{"compound": "hexagonal NiTlF₃", "method": "r2SCAN+U shifted to the HSE06 gap", "RI (long-wavelength limit)": 1.81, "ε_∞": 3.28, "index of refraction at 589 nm": 1.84, "static electronic birefringence": 0.001, "birefringence Δn at 589 nm": 0.001, "Abbe number": 36}
{"compound": "Ir₂CaAs₂", "space_group": "P3₂21, #154", "method": "r2SCAN shifted to the HSE06 gap", "RI (long-wavelength limit)": 5.40, "ε_∞": 29.1, "index of refraction at 589 nm": 3.83, "static electronic birefringence": 0.546, "birefringence Δn at 589 nm": 0.991, "direct absorption onset at α = 1 μm⁻¹ [eV]": 0.69}